First-principles data

When Ge7S3Se4 (R3m) is calculated with HSE06, the volume of the unit cell (hexagonal axes, Z = 3) is 939.3 Å³.
When ordered InP₀.₈As₀.₂ (Imm2, no. 44) is calculated with LDA, the volume of the unit cell is 501.6 Å³ and the number of atoms in the cell is 20.
When alpha-lithium gallate is calculated with SevenNet-l3i5 (machine-learned potential), the volume of the unit cell (hexagonal axes) is 110.3 Å³, the number of atoms in the cell is 12 and the volume per atom is 9.191 Å³.
We ran PBEsol on Li2AuCl3 (P-3m1) and found that its volume of the unit cell is 106.9 Å³, its number of formula units Z is 1 and its volume per atom is 17.82 Å³.
When ScV₂N₂Br (P-6m2, no. 187) is calculated with PBEsol, the volume of the unit cell is 75.93 Å³ and the number of formula units Z is 1.
When AgIn₄AlTe₈ (P-42m, no. 111) is calculated with optB88-vdW, the volume of the unit cell is 503.5 Å³ and the number of atoms in the cell is 14.
We ran vdW-DF-cx on Rb2PdAgF6 (Fm-3m) and found that its volume of the unit cell is 649.1 Å³, its number of formula units Z is 4 and its volume per atom is 16.23 Å³.
When Fe4CoAl2 (R-3m) is calculated with r²SCAN, the volume of the unit cell (hexagonal axes) is 250.7 Å³ and the number of formula units Z is 3.
When Cs₂AuSb (Cmcm, no. 63) is calculated with r²SCAN, the volume of the unit cell is 685.8 Å³ and the number of atoms in the cell is 16.
When NaAuBr₂ (R-3m, no. 166) is calculated with r²SCAN, the volume of the unit cell (hexagonal axes, Z = 3) is 302.2 Å³.
We ran WC on ScInGa₂Se₆ (R3, no. 146) and found that its volume of the unit cell (hexagonal axes, Z = 3) is 700.7 Å³.
When LaHfO₃F (Cc, no. 9) is calculated with r²SCAN, the volume of the unit cell is 342.2 Å³ and the number of formula units Z is 4.
When Sc₂BN₃ (C2/m, no. 12) is calculated with PET-OMAD-S (machine-learned potential), the volume of the unit cell (24 atoms) is 253.2 Å³.
When Mg₂Cu (Fddd, no. 70) is calculated with PBEsol, the volume of the unit cell (48 atoms) is 845.7 Å³.
We ran r²SCAN+rVV10 on Al₂Ga₂PAs₂Sb (P1, no. 1) and found that its volume of the unit cell is 187.5 Å³ and its number of formula units Z is 1.
When Hf₂TiFe₆Sn₃ (Immm, no. 71) is calculated with PBEsol, the volume of the unit cell (Z = 2) is 336.4 Å³ and the volume per atom is 14.02 Å³.